DFT results

* Rh$_{3}$IrZn (C2/m): DFT-r2SCAN DOS at the Fermi level 0.98 per eV per atom